DFT results

We ran r2SCAN meta-GGA on SmNiZn (space group P-62m) and found that its ε2^inter(3 eV) is 13 and its ε2^inter(5 eV) is 6.6.